Computed values

Crystal  Space group  Functional  Result
Nb3SeI7  P3m1  r2SCAN+D4  unit cell volume (Z = 1) 349.4 Å³
MnNi₆Ga  P6̄m2, no. 187  PET-OMat-S (machine-learned potential)  unit cell volume 90.78 Å³; number of formula units Z 1
Ir2Rh2Cu  Cm  GGA-PBEsol  unit cell volume (Z = 2) 133.6 Å³; volume per atom 13.36 Å³
BP (boron monophosphide)  R3̄m, no. 166  GGA-PBEsol  unit cell volume (hexagonal axes, 12 atoms) 139.2 Å³
β-trizinc diphosphate  -  r²SCAN  unit cell volume (52 atoms) 606.3 Å³
CoNi₂Cu₃  Pmmm, no. 47  GGA-PBE  unit cell volume 68.42 Å³; number of atoms in the cell 6
TiVO4  Cmmm  GGA-PBE  unit cell volume (Z = 2) 124.6 Å³; volume per atom 10.38 Å³
La₅Re₃N₁₁  P4/mmm, no. 123  r²SCAN  unit cell volume (Z = 1) 259.7 Å³
tausonite (strontium titanium trioxide)  -  MS2  unit cell volume (Z = 1) 59.55 Å³; volume per atom 11.91 Å³
In₂GaP₃  P3m1, no. 156  PET-OMAD-S (machine-learned potential)  unit cell volume (6 atoms) 141.9 Å³
ZrTaMo₆  Amm2, no. 38  HSE  unit cell volume (16 atoms) 260.4 Å³
AsTe  Fm3̄m, no. 225  HSE  unit cell volume (Z = 4) 201.2 Å³; volume per atom 25.15 Å³
cubic zinc monoselenide  -  PBE+D3(BJ)  unit cell volume 182.7 Å³; number of formula units Z 4
Ca₄SSe₃  Cmmm, no. 65  r2SCAN+rVV10  unit cell volume 402.9 Å³; number of formula units Z 2; volume per atom 25.18 Å³
Pb₅S₂Se₃  R3̄m, no. 166  r²SCAN  unit cell volume (hexagonal axes) 842.4 Å³; number of formula units Z 3
CaRh₃SnGe  P6̄m2, no. 187  GGA-PBEsol  unit cell volume 108.8 Å³; number of formula units Z 1
GaAlPAs  Pmm2, no. 25  PET-OMat-S (machine-learned potential)  unit cell volume 88.84 Å³; number of atoms in the cell 4; volume per atom 22.21 Å³
LuHfC₂  R3̄m, no. 166  r²SCAN  unit cell volume (hexagonal axes) 161.8 Å³; number of formula units Z 3
YAuZn₂Al  Imm2, no. 44  r²SCAN  unit cell volume (10 atoms) 187.2 Å³
Rh4SiP  R-3m  r²SCAN  unit cell volume (hexagonal axes, 18 atoms) 254.7 Å³
Be  P63/mmc  r2SCAN+rVV10  unit cell volume 15.80 Å³; number of atoms in the cell 2
AgInRuH₆  P312, no. 149  optB88-vdW  unit cell volume 92.29 Å³; number of formula units Z 1
AlSeCl  P3m1, no. 156  PET-MAD-S 1.6+D3(BJ) (machine-learned potential)  unit cell volume (Z = 1) 77.00 Å³
LiPdAl₂  Fm3̄m, no. 225  MS0  unit cell volume (Z = 4) 221.2 Å³; volume per atom 13.83 Å³
Li₂NbV₃O₈  P4₃32, no. 212  r2SCAN+U  unit cell volume 600.9 Å³; number of formula units Z 4; volume per atom 10.73 Å³
cubic spinel MgMn2O4  Fd-3m  GGA-PBEsol  unit cell volume 598.6 Å³; number of formula units Z 8
CuAlSnSe4  I-4  r²SCAN  unit cell volume (14 atoms) 351.9 Å³; volume per atom 25.14 Å³
B2 IrAl  -  GGA-PBE  unit cell volume 27.55 Å³; number of formula units Z 1
HfMo2Si6  C222  PET-OMat-S (machine-learned potential)  unit cell volume 257.6 Å³; number of atoms in the cell 18
PdNi₃GeSi₃  Pm, no. 6  r2SCAN+rVV10  unit cell volume 103.4 Å³; number of formula units Z 1
M-carbon (C)  -  GFN1-xTB (tight binding)  unit cell volume (16 atoms) 93.06 Å³
Y5Ir2O12  C2/m  GGA-PBEsol  unit cell volume (Z = 2) 494.5 Å³; volume per atom 13.01 Å³